Simulation summary

Q: What does HSE06 with spin-orbit coupling give for LuBiB15C11N15H26Te3 [No. 1]?
A: The band gap with spin-orbit coupling in HSE06 is 0.36 eV, the spin splitting at the valence edge in HSE06 is 0.000 meV, the linear coefficient of the valence edge's spin splitting in HSE06 is 0.06 eV Å, the share of Rashba's pattern in the valence edge's spins in HSE06 is 50 %, the share of the valence edge's spins on one axis in HSE06 is 100 % and the overall share of the valence edge's spins on one axis in HSE06 is 52 %.